Formula, Symmetry, Functional, Remark, Result
rock-salt erbium phosphide, -, r²SCAN+SOC, "The undoped crystal's own electrons and holes change the coefficient by 10 μV/K or more up to 10²⁰ per cm³ at 300 K, up to 10²¹ at 600 K and up to 10²¹ at 900 K, and the second set's often at heavier doping and lower temperature too. Those values, of which some even have their sign reversed, hang on the overlap, and on giving electrons and holes the same relaxation time. r2SCAN can close a real gap. In the DFT code and without spin-orbit coupling, HSE06 gives these bands no gap", undoped Seebeck coefficient (300 K) -5 μV/K; undoped Seebeck coefficient (600 K) -9 μV/K; undoped Seebeck coefficient (900 K) -13 μV/K
bismuth telluride, P-3m1, r²SCAN+SOC, "The undoped crystal's own electrons and holes change the coefficient by 10 μV/K or more up to 10¹⁹ per cm³ at 300 K, up to 10²⁰ at 600 K and up to 10²⁰ at 900 K, and the second set's often at heavier doping and lower temperature too. Those values, of which some even have their sign reversed, hang on the gap, and on giving electrons and holes the same relaxation time. r2SCAN usually makes a gap too narrow. HSE06 gives these bands a gap of 0.11 eV", "undoped Seebeck coefficient (a, 300 K) -108 μV/K; undoped Seebeck coefficient (a, 600 K) -72 μV/K; undoped Seebeck coefficient (a, 900 K) -53 μV/K; undoped Seebeck coefficient (c, 300 K) 390 μV/K; undoped Seebeck coefficient (c, 600 K) 294 μV/K; undoped Seebeck coefficient (c, 900 K) 256 μV/K"
BaMg₅Si₃, Cmcm, HSE06+SOC, -, "undoped Seebeck coefficient (c, 300 K) -94 μV/K; undoped Seebeck coefficient (c, 600 K) -59 μV/K; undoped Seebeck coefficient (c, 900 K) -34 μV/K"
BeZnSn₂As₄, I-4, HSE06+SOC, -, "undoped Seebeck coefficient (a, 600 K) -416 μV/K; undoped Seebeck coefficient (a, 900 K) -250 μV/K; undoped Seebeck coefficient (c, 600 K) -209 μV/K; undoped Seebeck coefficient (c, 900 K) -3 μV/K"
Ba₂MgSbAs, Cmc2₁, r²SCAN+SOC, "The undoped crystal's own electrons and holes change the coefficient by 10 μV/K or more up to 10¹⁸ per cm³ at 900 K, and the second set's often at heavier doping and lower temperature too. Those values hang on the gap, and on giving electrons and holes the same relaxation time. r2SCAN usually makes a gap too narrow. HSE06 gives these bands a gap of 1.24 eV", undoped Seebeck coefficient (600 K) -255 μV/K; undoped Seebeck coefficient (900 K) -231 μV/K
SbAs₃Se₆, P2₁/m, r²SCAN+SOC, "The undoped crystal's own electrons and holes change the coefficient by 10 μV/K or more up to 10¹⁸ per cm³ at 600 K and up to 10¹⁹ at 900 K, and the second set's often at heavier doping and lower temperature too. Those values, of which some even have their sign reversed, hang on the gap, and on giving electrons and holes the same relaxation time. r2SCAN usually makes a gap too narrow. HSE06 gives these bands a gap of 0.91 eV", undoped Seebeck coefficient (300 K) -479 μV/K; undoped Seebeck coefficient (600 K) -281 μV/K; undoped Seebeck coefficient (900 K) -206 μV/K
PdSnSe4, C2/m, HSE06+SOC, -, "undoped Seebeck coefficient (third, 300 K) 267 μV/K; undoped Seebeck coefficient (third, 600 K) 94 μV/K; undoped Seebeck coefficient (third, 900 K) 38 μV/K"
Pt₃In₂, P6₃/mmc, r²SCAN+SOC, "The undoped crystal's own electrons and holes change the coefficient by 10 μV/K or more up to 10²¹ per cm³ at 300 K, up to 10²¹ at 600 K and up to 10²¹ at 900 K, and the second set's often at heavier doping and lower temperature too. Those values, of which some even have their sign reversed, hang on the overlap, and on giving electrons and holes the same relaxation time", "undoped Seebeck coefficient (a, 300 K) -3 μV/K; undoped Seebeck coefficient (a, 600 K) -7 μV/K; undoped Seebeck coefficient (a, 900 K) -13 μV/K; undoped Seebeck coefficient (c, 300 K) 12 μV/K; undoped Seebeck coefficient (c, 600 K) 11 μV/K; undoped Seebeck coefficient (c, 900 K) -1 μV/K"